First-principles data

Si₄C₃Ge (space group P-4m2, tetragonal) was studied in DFT (r2SCAN), where its volume of the conventional unit cell equals 99.14 Å³ and its number of atoms in the cell equals 8. RaMo3Te3 (space group P63/m) was studied in r²SCAN+rVV10, where its volume of the conventional unit cell equals 376.0 Å³, its number of atoms in the cell equals 14 and its volume per atom equals 26.86 Å³. Within DFT (r2SCAN), NaAg7MnGa7O8S8 (space group P1) is found to have a unit cell volume (Z = 1) of 583.0 Å³ and a volume per atom of 18.22 Å³. MoIrAl (space group Imma, orthorhombic) was studied in DFT (r2SCAN), where its cell volume equals 175.8 Å³ and its number of atoms in the cell equals 12.